Calculated properties

Formula & Space group & Theory & Result \\
\hline
Mo2CoPt & Pmmm & r2SCAN meta-GGA & mean Bader charge (Mo) 0.60 e; mean Bader charge (Co) -0.16 e; mean Bader charge (Pt) -1.05 e \\
Y3IrPd2Al3 & P-62m & r2SCAN meta-GGA & mean Bader charge (Y) 1.66 e; mean Bader charge (Ir) -4.19 e; mean Bader charge (Pd) -2.09 e; mean Bader charge (Al) 1.14 e \\
Sc6Fe2Rh & Immm & r2SCAN meta-GGA & mean Bader charge (Sc) 1.14 e; mean Bader charge (Fe) -1.92 e; mean Bader charge (Rh) -3.01 e \\
HfTiAs2Te2 & Imm2 & r2SCAN meta-GGA & mean Bader charge (Hf) 1.68 e; mean Bader charge (Ti) 1.44 e; mean Bader charge (As) -0.84 e; mean Bader charge (Te) -0.72 e \\
Sc6Ni2Pt & Immm & r2SCAN meta-GGA & mean Bader charge (Sc) 1.17 e; mean Bader charge (Ni) -1.96 e; mean Bader charge (Pt) -3.13 e \\
Sc3RhIn3Si2 & P-62m & r2SCAN meta-GGA & mean Bader charge (Sc) 1.52 e; mean Bader charge (Rh) -1.45 e; mean Bader charge (In) -0.03 e; mean Bader charge (Si) -1.51 e \\
BaRh2Sn & P63/mmc & r2SCAN meta-GGA & mean Bader charge (Ba) 1.27 e; mean Bader charge (Rh) -0.72 e; mean Bader charge (Sn) 0.17 e \\
WMo2Cr & P4mm & r2SCAN meta-GGA & mean Bader charge (W) -0.19 e; mean Bader charge (Mo) -0.02 e; mean Bader charge (Cr) 0.24 e \\
Y2IrGa & P4/mmm & r2SCAN meta-GGA & mean Bader charge (Y) 1.61 e; mean Bader charge (Ir) -2.07 e; mean Bader charge (Ga) -1.16 e \\
CsTl2(CO3)2 & P-1 & r2SCAN meta-GGA & mean Bader charge (Cs) 0.91 e; mean Bader charge (Tl) 0.95 e; mean Bader charge (C) 2.33 e; mean Bader charge (O) -1.25 e \\
Zr4InGaN2 & P-6m2 & r2SCAN meta-GGA & mean Bader charge (Zr) 1.52 e; mean Bader charge (In) -0.96 e; mean Bader charge (Ga) -1.16 e; mean Bader charge (N) -1.97 e \\
C9H6N12S4Zn4 & R3m & r²SCAN+rVV10 & mean Bader charge (Zn) 1.22 e; mean Bader charge (C) 0.90 e; mean Bader charge (N) -1.13 e; mean Bader charge (H) 0.16 e; mean Bader charge (S) -0.10 e \\
Y2PtAg & Fm-3m & r2SCAN meta-GGA & mean Bader charge (Y) 1.69 e; mean Bader charge (Pt) -2.19 e; mean Bader charge (Ag) -1.18 e \\
Zr4Nb2C3Bi3 & C2/c & r2SCAN meta-GGA & mean Bader charge (Zr) 1.61 e; mean Bader charge (Nb) 1.24 e; mean Bader charge (C) -2.09 e; mean Bader charge (Bi) -0.88 e \\
BiPO4 & Pmn21 & r2SCAN meta-GGA & mean Bader charge (Bi) 2.15 e; mean Bader charge (P) 3.86 e; mean Bader charge (O) -1.50 e \\
Sn2SiSe4 & P21/c & r²SCAN+rVV10 & mean Bader charge (Sn) 0.95 e; mean Bader charge (Si) 2.22 e; mean Bader charge (Se) -1.03 e \\